MgInAlS₄ [I4̄] / DFT (r2SCAN) / C_V,m at 50 K: 37.8 J/(mol K) / C_V,m at 100 K: 80.5 J/(mol K) / C_V,m at 200 K: 132.3 J/(mol K) / C_V,m at 298 K: 151.9 J/(mol K) / C_V,m at 600 K: 168.7 J/(mol K) / C_V,m at 1000 K: 172.2 J/(mol K)
inverse spinel MgGa₂O₄ [Imma] / DFT (r2SCAN) / C_V,m at 50 K: 9.1 J/(mol K) / C_V,m at 100 K: 37.8 J/(mol K) / C_V,m at 200 K: 94.5 J/(mol K) / C_V,m at 298 K: 126.7 J/(mol K) / C_V,m at 600 K: 159.6 J/(mol K) / C_V,m at 1000 K: 168.7 J/(mol K)
Ba₃Bi₂(PO₄)₄ [C2/c] / DFT (r2SCAN) / C_V,m at 50 K: 123 J/(mol K) / C_V,m at 100 K: 235 J/(mol K) / C_V,m at 200 K: 360 J/(mol K) / C_V,m at 298 K: 438 J/(mol K) / C_V,m at 600 K: 550 J/(mol K) / C_V,m at 1000 K: 595 J/(mol K)
TmCuW2O8 [P2/c] / DFT (r2SCAN) / C_V,m at 50 K: 49 J/(mol K) / C_V,m at 100 K: 107 J/(mol K) / C_V,m at 200 K: 184 J/(mol K) / C_V,m at 298 K: 227 J/(mol K) / C_V,m at 600 K: 275 J/(mol K) / C_V,m at 1000 K: 290 J/(mol K)
La₄O₄Se₃ [Amm2] / DFT (r2SCAN) / C_V,m at 50 K: 74 J/(mol K) / C_V,m at 100 K: 151 J/(mol K) / C_V,m at 200 K: 221 J/(mol K) / C_V,m at 298 K: 246 J/(mol K) / C_V,m at 600 K: 266 J/(mol K) / C_V,m at 1000 K: 272 J/(mol K)
Tl2CdSnTe4 [I-42m] / r2SCAN+rVV10 / C_V,m at 50 K: 131.2 J/(mol K) / C_V,m at 100 K: 173.6 J/(mol K) / C_V,m at 200 K: 192.0 J/(mol K) / C_V,m at 298 K: 196.0 J/(mol K) / C_V,m at 600 K: 198.4 J/(mol K) / C_V,m at 1000 K: 199.2 J/(mol K)
Cu₃MnSe₂S₂ [C2] / DFT (r2SCAN) / C_V,m at 50 K: 66.4 J/(mol K) / C_V,m at 100 K: 124.0 J/(mol K) / C_V,m at 200 K: 172.0 J/(mol K) / C_V,m at 298 K: 185.6 J/(mol K) / C_V,m at 600 K: 196.0 J/(mol K) / C_V,m at 1000 K: 198.4 J/(mol K)
Sr2BiGaS5 [Cmc21] / r2SCAN+rVV10 / C_V,m at 50 K: 67.5 J/(mol K) / C_V,m at 100 K: 137.7 J/(mol K) / C_V,m at 200 K: 192.6 J/(mol K) / C_V,m at 298 K: 208.8 J/(mol K) / C_V,m at 600 K: 220.5 J/(mol K) / C_V,m at 1000 K: 223.2 J/(mol K)
BaPd(PO₄)₂ [R3̄] / DFT (r2SCAN) / C_V,m at 50 K: 35 J/(mol K) / C_V,m at 100 K: 84 J/(mol K) / C_V,m at 200 K: 155 J/(mol K) / C_V,m at 298 K: 199 J/(mol K) / C_V,m at 600 K: 260 J/(mol K) / C_V,m at 1000 K: 283 J/(mol K)
Ta₂Co₂GaSb [I4̄2d] / DFT (r2SCAN) / C_V,m at 50 K: 30.0 J/(mol K) / C_V,m at 100 K: 82.8 J/(mol K) / C_V,m at 200 K: 126.0 J/(mol K) / C_V,m at 298 K: 138.0 J/(mol K) / C_V,m at 600 K: 146.4 J/(mol K) / C_V,m at 1000 K: 148.8 J/(mol K)
Ba₃MnUS₆ [R3̄c] / r2SCAN+rVV10 / C_V,m at 50 K: 89 J/(mol K) / C_V,m at 100 K: 179 J/(mol K) / C_V,m at 200 K: 242 J/(mol K) / C_V,m at 298 K: 258 J/(mol K) / C_V,m at 600 K: 271 J/(mol K) / C_V,m at 1000 K: 273 J/(mol K)
ZrSeS₂ [P2₁/m] / r2SCAN+rVV10 / C_V,m at 50 K: 21.2 J/(mol K) / C_V,m at 100 K: 53.6 J/(mol K) / C_V,m at 200 K: 81.2 J/(mol K) / C_V,m at 298 K: 90.0 J/(mol K) / C_V,m at 600 K: 97.2 J/(mol K) / C_V,m at 1000 K: 98.8 J/(mol K)
ZnB₂C₈N₈ [P3̄m1] / r2SCAN+rVV10 / C_V,m at 50 K: 70 J/(mol K) / C_V,m at 100 K: 152 J/(mol K) / C_V,m at 200 K: 253 J/(mol K) / C_V,m at 298 K: 308 J/(mol K) / C_V,m at 600 K: 380 J/(mol K) / C_V,m at 1000 K: 422 J/(mol K)
SrMnTeO₆ [P312] / r2SCAN+U / C_V,m at 50 K: 24.3 J/(mol K) / C_V,m at 100 K: 63.0 J/(mol K) / C_V,m at 200 K: 124.2 J/(mol K) / C_V,m at 298 K: 162.9 J/(mol K) / C_V,m at 600 K: 205.2 J/(mol K) / C_V,m at 1000 K: 216.9 J/(mol K)
Ti₅GeSb₂ [I4/mcm] / DFT (r2SCAN) / C_V,m at 50 K: 40.0 J/(mol K) / C_V,m at 100 K: 110.4 J/(mol K) / C_V,m at 200 K: 168.0 J/(mol K) / C_V,m at 298 K: 184.0 J/(mol K) / C_V,m at 600 K: 195.2 J/(mol K) / C_V,m at 1000 K: 198.4 J/(mol K)
Mg₂PdO₄ [Cmmm] / DFT (r2SCAN) / C_V,m at 50 K: 8.4 J/(mol K) / C_V,m at 100 K: 35.0 J/(mol K) / C_V,m at 200 K: 93.1 J/(mol K) / C_V,m at 298 K: 127.4 J/(mol K) / C_V,m at 600 K: 160.3 J/(mol K) / C_V,m at 1000 K: 169.4 J/(mol K)
CsSm2Ag3Te5 [Cmcm] / r2SCAN+rVV10 / C_V,m at 50 K: 164 J/(mol K) / C_V,m at 100 K: 235 J/(mol K) / C_V,m at 200 K: 264 J/(mol K) / C_V,m at 298 K: 270 J/(mol K) / C_V,m at 600 K: 273 J/(mol K) / C_V,m at 1000 K: 274 J/(mol K)
TmPS [Pnma] / DFT (r2SCAN) / C_V,m at 50 K: 16.2 J/(mol K) / C_V,m at 100 K: 38.1 J/(mol K) / C_V,m at 200 K: 60.3 J/(mol K) / C_V,m at 298 K: 67.5 J/(mol K) / C_V,m at 600 K: 72.9 J/(mol K) / C_V,m at 1000 K: 74.1 J/(mol K)
CoTeO₄ [P2/m] / r2SCAN+U+rVV10 / C_V,m at 50 K: 16.2 J/(mol K) / C_V,m at 100 K: 40.2 J/(mol K) / C_V,m at 200 K: 84.0 J/(mol K) / C_V,m at 298 K: 110.4 J/(mol K) / C_V,m at 600 K: 137.4 J/(mol K) / C_V,m at 1000 K: 145.2 J/(mol K)
ferroelectric LiNbO₃ [R3c] / DFT (r2SCAN) / C_V,m at 50 K: 8.0 J/(mol K) / C_V,m at 100 K: 33.0 J/(mol K) / C_V,m at 200 K: 73.5 J/(mol K) / C_V,m at 298 K: 94.0 J/(mol K) / C_V,m at 600 K: 115.0 J/(mol K) / C_V,m at 1000 K: 121.0 J/(mol K) [lab value: heat capacity 22.9 cal/(mol K) (300 K)]
Cs₂B₆H₆ [Fm3̄m] / DFT (r2SCAN) / C_V,m at 50 K: 60 J/(mol K) / C_V,m at 100 K: 87 J/(mol K) / C_V,m at 200 K: 122 J/(mol K) / C_V,m at 298 K: 165 J/(mol K) / C_V,m at 600 K: 251 J/(mol K) / C_V,m at 1000 K: 295 J/(mol K)
Ni3B [Cmcm] / DFT (r2SCAN) / C_V,m at 50 K: 12.8 J/(mol K) / C_V,m at 100 K: 40.8 J/(mol K) / C_V,m at 200 K: 71.6 J/(mol K) / C_V,m at 298 K: 84.0 J/(mol K) / C_V,m at 600 K: 95.2 J/(mol K) / C_V,m at 1000 K: 98.0 J/(mol K) [lab value: Ni3B (Pnma): heat capacity 89.6 J/(mol K) (298 K)]
MgV₄O₁₀ [P1̄] / r2SCAN+U / C_V,m at 50 K: 26 J/(mol K) / C_V,m at 100 K: 94 J/(mol K) / C_V,m at 200 K: 206 J/(mol K) / C_V,m at 298 K: 267 J/(mol K) / C_V,m at 600 K: 338 J/(mol K) / C_V,m at 1000 K: 360 J/(mol K)
AuCrF₆ [R3̄] / r2SCAN+U / C_V,m at 50 K: 32.0 J/(mol K) / C_V,m at 100 K: 79.2 J/(mol K) / C_V,m at 200 K: 140.0 J/(mol K) / C_V,m at 298 K: 166.4 J/(mol K) / C_V,m at 600 K: 190.4 J/(mol K) / C_V,m at 1000 K: 196.0 J/(mol K)
Y₂SiO₅ [Pnma] / DFT (r2SCAN) / C_V,m at 50 K: 16.8 J/(mol K) / C_V,m at 100 K: 54.4 J/(mol K) / C_V,m at 200 K: 112.0 J/(mol K) / C_V,m at 298 K: 144.8 J/(mol K) / C_V,m at 600 K: 181.6 J/(mol K) / C_V,m at 1000 K: 192.8 J/(mol K)
Sr₄Zn₆F₁₉ [I23] / DFT (r2SCAN) / C_V,m at 50 K: 145 J/(mol K) / C_V,m at 100 K: 371 J/(mol K) / C_V,m at 200 K: 586 J/(mol K) / C_V,m at 298 K: 652 J/(mol K) / C_V,m at 600 K: 705 J/(mol K) / C_V,m at 1000 K: 716 J/(mol K)
BaAgB9O15 [R3c] / DFT (r2SCAN) / C_V,m at 50 K: 75 J/(mol K) / C_V,m at 100 K: 143 J/(mol K) / C_V,m at 200 K: 250 J/(mol K) / C_V,m at 298 K: 341 J/(mol K) / C_V,m at 600 K: 510 J/(mol K) / C_V,m at 1000 K: 588 J/(mol K)
Hf₂Ag [I4/mmm] / DFT (r2SCAN) / C_V,m at 50 K: 35.1 J/(mol K) / C_V,m at 100 K: 60.0 J/(mol K) / C_V,m at 200 K: 70.5 J/(mol K) / C_V,m at 298 K: 72.9 J/(mol K) / C_V,m at 600 K: 74.4 J/(mol K) / C_V,m at 1000 K: 74.7 J/(mol K)
Cu₂GaAlO₄ [P3̄m1] / DFT (r2SCAN) / C_V,m at 50 K: 23.2 J/(mol K) / C_V,m at 100 K: 56.8 J/(mol K) / C_V,m at 200 K: 112.8 J/(mol K) / C_V,m at 298 K: 147.2 J/(mol K) / C_V,m at 600 K: 183.2 J/(mol K) / C_V,m at 1000 K: 193.6 J/(mol K)
Hf₃Ni₄Sb₂As₂ [I4̄2m] / DFT (r2SCAN) / C_V,m at 50 K: 69 J/(mol K) / C_V,m at 100 K: 172 J/(mol K) / C_V,m at 200 K: 241 J/(mol K) / C_V,m at 298 K: 258 J/(mol K) / C_V,m at 600 K: 271 J/(mol K) / C_V,m at 1000 K: 273 J/(mol K)
LaPdGa6 [P4/mmm] / DFT (r2SCAN) / C_V,m at 50 K: 74.4 J/(mol K) / C_V,m at 100 K: 143.2 J/(mol K) / C_V,m at 200 K: 181.6 J/(mol K) / C_V,m at 298 K: 191.2 J/(mol K) / C_V,m at 600 K: 197.6 J/(mol K) / C_V,m at 1000 K: 198.4 J/(mol K)
CdSnSbAs [Cc] / r2SCAN+rVV10 / C_V,m at 50 K: 43.6 J/(mol K) / C_V,m at 100 K: 73.6 J/(mol K) / C_V,m at 200 K: 91.6 J/(mol K) / C_V,m at 298 K: 96.0 J/(mol K) / C_V,m at 600 K: 98.8 J/(mol K) / C_V,m at 1000 K: 99.6 J/(mol K)